First-principles data

crystal & space group & functional & lowest optical-branch frequency at the BZ center (negative for an imaginary mode) [cm^-1] \\
\hline
TeSe₃O & P1, #1 & r2SCAN & 35.55 \\